crystal & space group & system & method & remark & result \\
\hline
P-3m1 Ge2Sb2Te5(0001) on P63mc ZnS(0001)A [4H polytype] & - & - & r²SCAN+rVV10 with HSE06 band edges & - & barrier height for holes going from Ge2Sb2Te5 to ZnS 2.07 eV; barrier height for electrons going from ZnS to Ge2Sb2Te5 -1.04 eV \\
rhombohedral AuCuF6 & R-3 & - & r2SCAN meta-GGA & doubtful & unit cell dimension a 5.324 Å \\
orthorhombic RaMnO2Br & Cmcm & - & r²SCAN+U & - & total magnetic moment per atom 0.00 Bohr magnetons per atom \\
HP1-silicon disulfide & - & applied [010]–[100] shear of +3.6% & HSE06+D3 & - & computed band gap 4.31 eV \\
monoclinic Sr2H3B5O11 & C2 & nitrogen replacing oxygen (site 6 of 6), 1 of 22 replaced & HSE06 hybrid DFT & - & substitution energy 5.16 eV \\
Hf3ZrS5Te3 & Pm & neutral Hf vacancy (4-fold site), 24-atom cell & DFT-LDA & - & net spin magnetisation per cell 0.002 Bohr magnetons; maximum site-projected spin moment 0.000 Bohr magnetons \\
tetragonal Hf12TiAl3 & P4/mmm & - & r2SCAN meta-GGA & - & Hf-5d N(EF) per eV per Hf atom 0.92; Ti-3d N(EF) per eV per Ti atom 1.37; Al-3p N(EF) per eV per Al atom 0.30 \\
tetragonal GaBP2 & P-4m2 & uniaxial strain ε = -0.8% along [100] & DFT (PBEsol) & - & strain-induced change in total energy 0.726 meV/atom; stress along the uniaxial loading direction (positive for tension) -1.730 GPa \\